Simulation summary

[r²SCAN] HoFe2B2 (I4/mmm): nearest neighbours (Fe–B) = 2.12 Å, nearest neighbours (Ho–B) = 2.72 Å
[r²SCAN] PdInSb (F-43m): nearest neighbours (Pd–In) = 2.80 Å, nearest neighbours (Pd–Sb) = 2.80 Å
[r²SCAN] La4RuCu3 (P4/mmm): nearest neighbours (La–Ru) = 3.08 Å, nearest neighbours (La–Cu) = 3.10 Å
[r²SCAN+rVV10] AgAuS2 (C2/m): nearest neighbours (Au–S) = 2.38 Å, nearest neighbours (Ag–S) = 2.45 Å
[r²SCAN] Y3Co8Cu (R3m): nearest neighbours (Co–Co) = 2.43 Å, nearest neighbours (Co–Cu) = 2.74 Å, nearest neighbours (Y–Co) = 2.75 Å
[r²SCAN] CaZrRuO6 (P-31c): nearest neighbours (Ru–O) = 1.92 Å, nearest neighbours (Zr–O) = 2.09 Å, nearest neighbours (Ca–O) = 2.37 Å
[r²SCAN] Ni2Pt7 (P-31m): nearest neighbours (Ni–Pt) = 2.66 Å, nearest neighbours (Pt–Pt) = 2.68 Å
[r²SCAN] CuAgZnAl (P4mm): nearest neighbours (Cu–Al) = 2.54 Å, nearest neighbours (Cu–Zn) = 2.54 Å, nearest neighbours (Ag–Zn) = 2.75 Å
[r²SCAN+U] SrCa7Mn6Fe2O24 (Amm2): nearest neighbours (Mn–O) = 1.88 Å, nearest neighbours (Fe–O) = 1.90 Å, nearest neighbours (Ca–O) = 2.30 Å, nearest neighbours (Sr–O) = 2.39 Å
[r²SCAN] ScZr4Zn (C2/c): nearest neighbours (Zr–Zn) = 2.81 Å, nearest neighbours (Sc–Zn) = 2.90 Å
[r²SCAN] CrFeIr6 (P-6m2): nearest neighbours (Fe–Ir) = 2.65 Å, nearest neighbours (Cr–Ir) = 2.66 Å
[r²SCAN] Y8SiSe4S3 (R-3m): nearest neighbours (Y–S) = 2.76 Å, nearest neighbours (Y–Si) = 2.76 Å, nearest neighbours (Y–Se) = 2.92 Å
[r²SCAN] In2GaSn3 (C2/m): nearest neighbours (Ga–Sn) = 2.83 Å, nearest neighbours (In–Sn) = 2.99 Å
[r²SCAN] YZrPt6 (P4/mmm): nearest neighbours (Pt–Pt) = 2.82 Å, nearest neighbours (Zr–Pt) = 2.82 Å, nearest neighbours (Y–Pt) = 2.87 Å
[r²SCAN] Y3Mg3PtAu2 (P-62m): nearest neighbours (Mg–Pt) = 2.74 Å, nearest neighbours (Mg–Au) = 2.90 Å, nearest neighbours (Y–Pt) = 3.03 Å
[r²SCAN] Sr2CuReO6 (C2/m): nearest neighbours (Re–O) = 1.89 Å, nearest neighbours (Cu–O) = 2.13 Å, nearest neighbours (Sr–O) = 2.47 Å
[r²SCAN] LaAl5 (P6/mmm): nearest neighbours (Al–Al) = 2.71 Å, nearest neighbours (La–Al) = 3.26 Å
[r²SCAN] Ni8Pd (I4/mmm): nearest neighbours (Ni–Ni) = 2.42 Å, nearest neighbours (Ni–Pd) = 2.54 Å
[r²SCAN+rVV10] Pm2TbIn3Te6 (C2/m): nearest neighbours (Tb–Te) = 3.10 Å, nearest neighbours (Pm–Te) = 3.15 Å, nearest neighbours (In–Te) = 3.36 Å
[r²SCAN] Ag4Ga (I4/m): nearest neighbours (Ag–Ga) = 2.83 Å
[r²SCAN+rVV10] Ti3VTe6 (R-3): nearest neighbours (V–Te) = 2.76 Å, nearest neighbours (Ti–Te) = 2.78 Å
[r²SCAN] ζ-dimanganese nitride (Pbcn): nearest neighbours (Mn–N) = 1.99 Å
[r²SCAN] MgAg6Zn (P-6m2): nearest neighbours (Ag–Ag) = 2.85 Å, nearest neighbours (Ag–Zn) = 2.86 Å, nearest neighbours (Mg–Ag) = 2.88 Å